formula & space group & theory & result \\
\hline
Fe5 Sc1 & F$\bar{4}$3m & DFT-r2SCAN & mean Bader charge (Sc) 1.52 e; mean Bader charge (Fe) -0.30 e \\
C$_{2}$H$_{12}$ClNNa$_{2}$O$_{8}$P$_{2}$ & P2$_{1}$/m & r²SCAN+rVV10 & mean Bader charge (Cl) -0.82 e \\
Sc4TiRu5 & P4/mmm & DFT-r2SCAN & mean Bader charge (Sc) 1.48 e; mean Bader charge (Ti) 1.43 e; mean Bader charge (Ru) -1.47 e \\
strontium aluminate & P6$_{3}$ & DFT-r2SCAN & mean Bader charge (Sr) 1.66 e; mean Bader charge (Al) 2.56 e; mean Bader charge (O) -1.69 e \\
Hf6 Ir1 Se2 & P$\bar{6}$2m & DFT-r2SCAN & mean Bader charge (Hf) 0.98 e; mean Bader charge (Ir) -2.60 e; mean Bader charge (Se) -1.65 e \\
Al1 Hf1 Pd14 & P4/mmm & DFT-r2SCAN & mean Bader charge (Hf) 1.87 e; mean Bader charge (Pd) -0.26 e; mean Bader charge (Al) 1.78 e \\
NbAl10 & Fd-3m & DFT-r2SCAN & mean Bader charge (Nb) -2.05 e; mean Bader charge (Al) 0.21 e \\
C12H14CoLiN10O2 & C2/c & r²SCAN+rVV10 & mean Bader charge (Li) 0.90 e; mean Bader charge (Co) 1.01 e; mean Bader charge (C) 0.77 e; mean Bader charge (O) -1.30 e; mean Bader charge (N) -1.43 e; mean Bader charge (H) 0.41 e \\
C$_{16}$H$_{12}$Cl$_{2}$OS & P2$_{1}$ & r²SCAN+rVV10 & mean Bader charge (C) 0.04 e; mean Bader charge (H) 0.08 e; mean Bader charge (O) -1.19 e; mean Bader charge (S) 0.14 e; mean Bader charge (Cl) -0.24 e \\
Cu1 Ga1 Ir1 Pd1 & F$\bar{4}$3m & DFT-r2SCAN & mean Bader charge (Ir) -0.75 e; mean Bader charge (Pd) -0.31 e; mean Bader charge (Cu) 0.30 e; mean Bader charge (Ga) 0.76 e \\
La4GePS2 & P2/m & r²SCAN+rVV10 & mean Bader charge (La) 1.64 e; mean Bader charge (Ge) -1.83 e; mean Bader charge (P) -1.80 e; mean Bader charge (S) -1.46 e \\
C$_{10}$H$_{6}$Cl$_{6}$CuN$_{2}$ & C2/c & r²SCAN+rVV10 & mean Bader charge (Cu) 1.03 e; mean Bader charge (C) 0.27 e; mean Bader charge (N) -1.30 e; mean Bader charge (H) 0.14 e; mean Bader charge (Cl) -0.33 e \\